formula; space group; system; method; remark; result
Ruddlesden-Popper Sr2ZrO4; -; p-type conduction; r2SCAN + spin-orbit coupling; -; "thermoelectric power (TEP) at 300 K with doping of 1e+18 per cubic centimetre 644 μV K⁻¹; thermoelectric power (TEP) at 300 K with doping of 1e+19 per cubic centimetre 447 μV K⁻¹; thermoelectric power (TEP) at 300 K with doping of 1e+20 per cubic centimetre 255 μV K⁻¹; thermoelectric power (TEP) at 300 K with doping of 1e+21 per cubic centimetre 100 μV K⁻¹"
Ba2BiSbS5; Cmc2_1, No. 36; n-type conduction; r2SCAN + spin-orbit coupling; The undoped crystal's own electrons and holes change the coefficient by 10 μV/K or more up to 10¹⁹ per cm³ at 300 K, up to 10²⁰ at 600 K and up to 10²⁰ at 900 K, and the second set's often at heavier doping and lower temperature too. Those values, of which some even have their sign reversed, hang on the gap, and on giving electrons and holes the same relaxation time. r2SCAN can close a real gap. HSE06 gives these bands a gap of 0.22 eV; "thermoelectric power (TEP) at 300 K with doping of 1e+18 per cubic centimetre 21 μV K⁻¹; thermoelectric power (TEP) at 300 K with doping of 1e+19 per cubic centimetre -15 μV K⁻¹; thermoelectric power (TEP) at 300 K with doping of 1e+20 per cubic centimetre -77 μV K⁻¹; thermoelectric power (TEP) at 300 K with doping of 1e+21 per cubic centimetre -37 μV K⁻¹"
YBiO4; C2/c, No. 15; n-type conduction; HSE06 + spin-orbit coupling; -; "thermoelectric power (TEP) at 300 K with doping of 1e+18 per cubic centimetre -372 μV K⁻¹; thermoelectric power (TEP) at 300 K with doping of 1e+19 per cubic centimetre -184 μV K⁻¹; thermoelectric power (TEP) at 300 K with doping of 1e+20 per cubic centimetre -56 μV K⁻¹"
Sr4SnO6; R-3c, No. 167; n-type conduction; HSE06 + spin-orbit coupling; -; "thermoelectric power (TEP) at 300 K with doping of 1e+18 per cubic centimetre -361 μV K⁻¹; thermoelectric power (TEP) at 300 K with doping of 1e+19 per cubic centimetre -175 μV K⁻¹; thermoelectric power (TEP) at 300 K with doping of 1e+20 per cubic centimetre -50 μV K⁻¹"
pyrargyrite (Ag3SbS3); R3c, No. 161; n-type conduction; r2SCAN + spin-orbit coupling; The undoped crystal's own electrons and holes change the coefficient by 10 μV/K or more up to 10¹⁸ per cm³ at 900 K, and the second set's often at heavier doping and lower temperature too. Those values hang on the gap, and on giving electrons and holes the same relaxation time. r2SCAN usually makes a gap too narrow. HSE06 gives these bands a gap of 1.64 eV; "thermoelectric power (TEP) at 300 K with doping of 1e+18 per cubic centimetre -494 μV K⁻¹; thermoelectric power (TEP) at 300 K with doping of 1e+19 per cubic centimetre -299 μV K⁻¹; thermoelectric power (TEP) at 300 K with doping of 1e+20 per cubic centimetre -133 μV K⁻¹; thermoelectric power (TEP) at 300 K with doping of 1e+21 per cubic centimetre -43 μV K⁻¹"
YMgInS4; Imma; electrons; HSE06 + spin-orbit coupling; -; "thermoelectric power (TEP) at 300 K with doping of 1e+18 per cubic centimetre -298 μV K⁻¹; thermoelectric power (TEP) at 300 K with doping of 1e+19 per cubic centimetre -125 μV K⁻¹; thermoelectric power (TEP) at 300 K with doping of 1e+20 per cubic centimetre -34 μV K⁻¹"
La2Pd2O5; P4_2/m, No. 84; n-type conduction; r2SCAN + spin-orbit coupling; -; "thermoelectric power (TEP) at 300 K with doping of 1e+18 per cubic centimetre -538 μV K⁻¹; thermoelectric power (TEP) at 300 K with doping of 1e+19 per cubic centimetre -341 μV K⁻¹; thermoelectric power (TEP) at 300 K with doping of 1e+20 per cubic centimetre -161 μV K⁻¹; thermoelectric power (TEP) at 300 K with doping of 1e+21 per cubic centimetre -59 μV K⁻¹"
Zr2ON2; P1, No. 1; p-type conduction; HSE06 + spin-orbit coupling; -; "thermoelectric power (TEP) at 300 K with doping of 1e+18 per cubic centimetre 592 μV K⁻¹; thermoelectric power (TEP) at 300 K with doping of 1e+19 per cubic centimetre 395 μV K⁻¹; thermoelectric power (TEP) at 300 K with doping of 1e+20 per cubic centimetre 206 μV K⁻¹; thermoelectric power (TEP) at 300 K with doping of 1e+21 per cubic centimetre 61 μV K⁻¹"